Simulation summary

r2SCAN gives gadolinium-155 Mössbauer spectra of K2Na2Gd4Nb2O13 (space group C2/c) an average isomer shift relative to the SmPd3 source of 0.55 mm/s.